{"formula": "V2Si4O11", "sg": "P-1", "case": "neutral O-site vacancy (v_O)", "xc": "r2SCAN+U", "change in total supercell magnetisation on introducing a vacancy [μ_B]": 0.00}
{"formula": "FeRh3Zn2", "sg": "P-3m1", "case": "neutral Fe-site vacancy (V_Fe)", "xc": "r2SCAN", "change in total supercell magnetisation on introducing a vacancy [μ_B]": 4.59}
{"formula": "ZnInAsSe", "sg": "R3m", "case": "neutral Zn-site vacancy (V_Zn)", "xc": "r2SCAN+rVV10", "change in total supercell magnetisation on introducing a vacancy [μ_B]": 0.00}
{"formula": "Li3Tm4Te8", "sg": "P-3m1", "case": "neutral Te vacancy", "xc": "r2SCAN+rVV10", "remark": "4f moments left out", "change in total supercell magnetisation on introducing a vacancy [μ_B]": 0.00}
{"formula": "Li3Mn3O8", "sg": "P4332", "case": "neutral O-site vacancy (V_O)", "xc": "r2SCAN", "change in total supercell magnetisation on introducing a vacancy [μ_B]": 2}
{"formula": "V2In2N", "sg": "R-3m", "case": "neutral In-site vacancy (v_In)", "xc": "r2SCAN", "change in total supercell magnetisation on introducing a vacancy [μ_B]": 0.85}
{"formula": "K3BaNb4O12", "sg": "Im-3m", "case": "neutral O-site vacancy (V_O)", "xc": "r2SCAN", "change in total supercell magnetisation on introducing a vacancy [μ_B]": 0.00}
{"formula": "Al5O3N3", "sg": "Pmm2", "case": "neutral N vacancy", "xc": "r2SCAN", "change in total supercell magnetisation on introducing a vacancy [μ_B]": 1}